{"formula": "MgYNiCu", "sg": "F-43m", "xc": "SCAN", "volume [Å³/atom]": 17.2}
{"formula": "FePd9Al2", "sg": "P4/mmm", "xc": "r2SCAN meta-GGA", "incompressibility [GPa]": 183}
{"formula": "palladium ditelluride", "sg": "P-3m1", "observed": "band gap = 0 eV (C6, a metal, no gap)", "xc": "HSEsol", "computed band gap [eV]": 0.00}
{"formula": "post-perovskite MgGeO3", "sg": "Cmcm", "case": "N on O's site, site 8f at 0 0.37 0.56", "xc": "r2SCAN with HSE06 band edges", "free-to-bound emission linewidth at room temperature (hole capture in charge state -1) [eV]": 0.75}
{"formula": "K3CeY2Se6", "sg": "C2/m", "case": "at 300 K", "xc": "r2SCAN+rVV10", "median mean free path (MFP) of heat-conducting phonons [nm]": 19, "median phonon group velocity (heat-carrying modes) [km s⁻¹]": 1.8, "median lifetime of heat-carrying phonons [ps]": 11}
{"formula": "Zr6NbAu", "sg": "I4/mmm", "xc": "r2SCAN meta-GGA", "elastic tensor component C11 [GPa]": 151, "elastic tensor component C12 [GPa]": 78.3, "elastic tensor component C13 [GPa]": 95.8, "elastic tensor component C33 [GPa]": 128, "elastic tensor component C44 [GPa]": 45.2, "elastic tensor component C66 [GPa]": 46.2}
{"formula": "Au4InGa2", "sg": "R-3m", "xc": "r2SCAN meta-GGA", "ħω_p (intraband, unscreened) [eV]": 7.31, "minimum unscreened plasma energy over polarizations [eV]": 6.78, "−ε′/ε″ (633 nm)": 1.4, "solar absorptivity of the opaque material [%]": 17, "daylight transmittance of a 10 nm film [%]": 22, "hyperbolic window width [eV]": 0.00}
{"formula": "HfTi2O", "sg": "Cmmm", "xc": "phonons alone in r2SCAN, at 300 K", "r2SCAN electron mean free path at room temperature [nm]": 7.0}
{"formula": "Fe0.69Al0.08Hf0.05B0.18 metallic glass", "xc": "r2SCAN meta-GGA", "remark": "a learned potential made the glass", "mass density (ρ) [g/cm^3]": 7.57}
{"formula": "Al4GeS7", "sg": "Pmn21", "case": "hole-type charge carriers", "xc": "HSE06 + SOC", "thermopower S with 1e+18 carriers/cm³ at room temperature [μV K⁻¹]": 737, "thermopower S with 1e+19 carriers/cm³ at room temperature [μV K⁻¹]": 538, "thermopower S with 1e+20 carriers/cm³ at room temperature [μV K⁻¹]": 340, "thermopower S with 1e+21 carriers/cm³ at room temperature [μV K⁻¹]": 140}
{"formula": "HfTiN2", "sg": "R-3m", "xc": "r2SCAN meta-GGA", "electric field gradient (EFG) Vzz at hafnium nuclei [×10²¹ V/m²]": 0.21, "asymmetry parameter η of the Hf EFG tensor": 0.00, "Hf quadrupolar coupling magnitude [MHz]": 16.9, "Hf NQR frequency ν_NQR (highest line) [MHz]": 3.61, "electric field gradient (EFG) Vzz at titanium nuclei [×10²¹ V/m²]": -0.10, "asymmetry parameter η of the Ti EFG tensor": 0.00}
{"formula": "MnRh", "sg": "Pmma", "xc": "DFT (PBEsol)", "remark": "not the ground state; doubtful", "calculated density [g/cm^3]": 10.98, "average nearest-neighbor distance [Å]": 2.492, "lattice parameter a [Å]": 4.078, "length of lattice vector b [Å]": 2.593, "lattice parameter c [Å]": 4.514, "mean distance between the manganese site and the 12 closest atoms [Å]": 2.556}